r2SCAN gives cubic CsMgPO$_{4}$·6H$_{2}$O a bulk modulus (K) of 50 GPa.